Computed values

* In4PAsSb2 (Pmm2), under 1.5 GPa pressure: r2SCAN lowest ω_opt(Γ) (< 0 if imaginary) 33.84 cm^-1
* SrMg2Bi2 (P-3m1), La replacing Sr (La_Sr), growth conditions giving the lowest defect formation energy: r2SCAN+rVV10 with HSE06 band edges midgap formation energy -0.20 eV
* silver metagermanate (P212121), N replacing O (N_O), on the 4a site, fractional coordinates 0.19, 0.64, 0.71: r2SCAN with HSE06 band edges unpaired electron number in the q = +1 state 2
* Hf4Ti2Ta6Re3Au4(0 1 0) slab (Cmmm): PBEsol work function φ 4.8 eV
* AlP (P42/mnm), +1.5% uniaxial strain along [001]: GW (G0W0 from r2SCAN) theoretical bandgap 2.6 eV [lab value: unstrained AlP (F-43m): band gap = 2.45 eV (300 K, indirect)]
* RbLi2Sc3O6 (P2/m): HSE06 theoretical minimum direct band gap 5.18 eV
* Sr3Pa2PuP6 (C2/m): r2SCAN+rVV10 DOS(E_F) (with SOC) 0.63 per eV per atom
* ruthenium(III) iodide, Pt replacing Ru (Pt_Ru) in a sheet, 1-in-8 replacement: HSE06 (remark: doubtful: the cell isn't fully relaxed) theoretical widest band gap in the vicinity of the Fermi level 0.777 eV, theoretical E_gap (HOMO-LUMO) 0.176 eV
* Cs3LiZnSe2I2 (I-4m2): r2SCAN heat of formation -1.5 eV atom⁻¹
* TaAl12 (Im-3): r2SCAN average Bader charge of Ta -2.10 e, average Bader charge of Al 0.18 e
* Sn4S5Te3 (P3m1): LDA DOS near E_F (about ±0.4 eV) 0.289 states/eV per atom
* Pb2MgWO6 (Fm-3m), holes: r2SCAN + spin-orbit coupling maximum power factor per unit relaxation time (PF/τ) at room temperature 15 ×10¹⁰ W/(m K² s), maximum power factor per unit relaxation time (PF/τ) at 600 K 53 ×10¹⁰ W/(m K² s), maximum power factor per unit relaxation time (PF/τ) at 900 K 90 ×10¹⁰ W/(m K² s)